Calculated properties

[r²SCAN] Ba3As6N8O6 in P-3: unit cell volume = 342.6 Å³, number of atoms in the cell = 23